| formula | space group | system | method | longest distance from As to its first shell of neighbours [Å] | mean transverse strain [%] |
|---|---|---|---|---|---|
| Na2CuAs | Cmcm | -1% uniaxial strain along [001] | DFT-HSE06 | 2.339 | 0.268 |
| ordered ScP0.25As0.75 | Cmmm | uniaxial strain ε = +1.5% along [010] | DFT-r2SCAN | 2.788 | -0.219 |